Computed values

[DFT-r2SCAN] InNiF6 in R-3, ferromagnetic (10-11) planes stacked antiferromagnetically (remark: doubtful: it includes the strain energy of another functional's geometry): total energy minus that of the run with ferromagnetic starting moments = 23.76 meV per Ni atom